Computed values

Compound, Symmetry, Functional, Remark, Result
cubic TiIr7, "Fm-3m, No. 225", r2SCAN meta-GGA, -, cell volume (32 atoms) 455.7 Å³; volume per atom 14.24 Å³
orthorhombic H2HgNCl, "Pmma, No. 51", r2SCAN+D3(BJ), -, volume of the conventional unit cell (Z = 2) 150.0 Å³
triclinic LaY5Sb4As2, "P1, No. 1", r2SCAN meta-GGA, -, unit cell volume (Z = 1) 348.5 Å³; volume per atom 29.04 Å³
AlOCl, Pmmn, revPBE, it relaxed far from the starting structure, unit cell volume 119.2 Å³; number of formula units Z 2; volume per atom 19.87 Å³